According to DFT (PBEsol), Ni4BSi [P4/mmm] has a unit-cell volume (6 atoms) of 63.79 Å³. According to SevenNet-l3i5 (machine-learned potential), SrCaMgPSb [Cmc2_1] has a unit-cell volume (Z = 4) of 574.5 Å³. At the DFT (PBEsol) level, NbMo3Co4Si4 [Pm] shows a unit-cell volume (12 atoms) of 149.4 Å³. According to rigid-ion Morse (force field), Ca2MgO3 [P-3m1] has a unit-cell volume of 73.41 Å³ and a number of atoms in the cell of 6. According to DFT-LDA, MgLu3O [Pm-3m] has a unit-cell volume of 96.59 Å³, a number of formula units Z of 1 and a volume per atom of 19.32 Å³. At the DFT (PBEsol) level, In5GaSb6 [P31m] shows a unit-cell volume of 402.2 Å³, a number of atoms in the cell of 12 and a volume per atom of 33.52 Å³. According to PBE+U, Sr4FeMoO8 [Cmmm] has a unit-cell volume of 401.2 Å³ and a number of formula units Z of 2. At the PET-OMat-S (machine-learned potential) level, HfTa [Cmmm] shows a unit-cell volume (4 atoms) of 79.89 Å³. According to DFT (PBE), NbMoV2O8 [Pmmm] has a unit-cell volume (Z = 1) of 132.0 Å³. At the r2SCAN meta-GGA level, ZnSc2O4 [R3m] shows a unit-cell volume (hexagonal axes, 21 atoms) of 257.5 Å³ and a volume per atom of 12.26 Å³. At the r2SCAN+rVV10 level, In2AlAsSe3 [Cm] shows a unit-cell volume (Z = 2) of 380.9 Å³. At the r2SCAN meta-GGA level, FeCo3Ni2 [P-1] shows a unit-cell volume of 130.4 Å³, a number of formula units Z of 2 and a volume per atom of 10.87 Å³. At the DFT (PBEsol) level, ZnZr2N [R3m] shows a unit-cell volume (hexagonal axes) of 190.7 Å³, a number of formula units Z of 3 and a volume per atom of 15.90 Å³. At the r2SCAN meta-GGA level, ScVFe [Imma] shows a unit-cell volume (Z = 4) of 190.4 Å³ and a volume per atom of 15.87 Å³. At the r2SCAN meta-GGA level, LiPt2Ga [I4/mmm] shows a unit-cell volume (8 atoms) of 108.7 Å³. According to HSE06 hybrid DFT, Cd2HgS3 [Cmc2_1] has a unit-cell volume (24 atoms) of 615.8 Å³. According to DFT (PBEsol), Fe2Ni9Sn [P4/mmm] has a unit-cell volume (Z = 1) of 134.7 Å³. According to r2SCAN meta-GGA, LaCu2BiO2Se2 [P4mm] has a unit-cell volume of 141.9 Å³, a number of formula units Z of 1 and a volume per atom of 17.74 Å³. At the r2SCAN+rVV10 level, Pd2CuZn5 [I4/mmm] shows a unit-cell volume of 214.4 Å³ and a number of formula units Z of 2. At the PET-OMAD-S (machine-learned potential) level, Ga4P3As [P3m1] shows a unit-cell volume of 165.9 Å³ and a number of atoms in the cell of 8. At the WC level, Sr4NiPtZn2N2 [I4/mmm] shows a unit-cell volume of 413.3 Å³ and a number of formula units Z of 2. At the r2SCAN meta-GGA level, BaPdSi3 [I4mm] shows a unit-cell volume (Z = 2) of 199.5 Å³. According to optPBE-vdW, Al2Tl2TeSe3 [P3m1] has a unit-cell volume of 209.6 Å³ and a number of formula units Z of 1. At the DFT (PBEsol) level, YLuVAsO8 [I-4m2] shows a unit-cell volume (Z = 2) of 309.7 Å³.